Computed values

rubidium lanthanum tungstate (RbLaW2O8) [C2/m] was studied in HSE06, where its unit cell volume equals 707.0 Å³ and its number of atoms in the cell equals 48. Within LDA, AuW2Se4 [Fd-3m] is found to have a conventional cell volume of 1169 Å³ and a number of formula units Z of 8.